DFT results

With at 1064 nm, r2SCAN carried to HSE06's gap by Miller's rule, we obtain for ordered Hf₀.₂₅Zr₀.₇₅O₂ [I4̄2m, tetragonal] a largest d for like polarisations at 1064 nm of 0.47 pm/V, a powder's d at 1064 nm of 0.35 pm/V and a phase-matched d²/n³ at 1064 nm of 0.01 pm²/V².